{"formula": "Br in Co at 550 K", "xc": "r2SCAN", "grain-boundary segregation free energy ΔG_seg [eV]": -1.515, "minimum segregation energy [eV]": -1.572, "volume change per dissolved impurity atom [Å3]": 7.688}